First-principles data

Q: What does Boltzmann equation in r²SCAN+rVV10 give for MgZn4Se5 (No. 156)?
A: The ratio of maximum to minimum directional lattice thermal conductivity at room temperature from the Boltzmann transport equation with the r2SCAN functional is 1.56, the lattice thermal conductivity along the least conductive direction at room temperature (BTE, r2SCAN) is 8.97 W/mK, the mean relative spectral width of the phonon modes at room temperature from Boltzmann transport theory at the r²SCAN level is 0.92 % and the average lattice thermal conductivity at room temperature from the Boltzmann transport equation with r2SCAN is 12.29 W/mK.

Q: What does Boltzmann equation in r²SCAN+rVV10 give for Ge8Se7S (P-1)?
A: The ratio of maximum to minimum directional lattice thermal conductivity at room temperature from the Boltzmann transport equation with the r2SCAN functional is 4.47, the lattice thermal conductivity along the least conductive direction at room temperature (BTE, r2SCAN) is 1.49 W/mK, the mean relative spectral width of the phonon modes at room temperature from Boltzmann transport theory at the r²SCAN level is 0.90 % and the average lattice thermal conductivity at room temperature from the Boltzmann transport equation with r2SCAN is 3.72 W/mK.

Task: estimate the Boltzmann equation in r²SCAN result for Tl2O3 (R-3c) (remark: without scattering by electrons).
Answer: ratio of maximum to minimum directional lattice thermal conductivity at room temperature from the Boltzmann transport equation with the r2SCAN functional 1.15, lattice thermal conductivity along the least conductive direction at room temperature (BTE, r2SCAN) 6.07 W/mK and average lattice thermal conductivity at room temperature from the Boltzmann transport equation with r2SCAN 6.70 W/mK

Task: estimate the Boltzmann equation in r²SCAN+rVV10 result for Y2NpO6 (No. 71) (remark: without scattering by spins).
Answer: ratio of maximum to minimum directional lattice thermal conductivity at room temperature from the Boltzmann transport equation with the r2SCAN functional 1.13, lattice thermal conductivity along the least conductive direction at room temperature (BTE, r2SCAN) 9.87 W/mK and r²SCAN+rVV10 κl,avg at room temperature 10.36 W/mK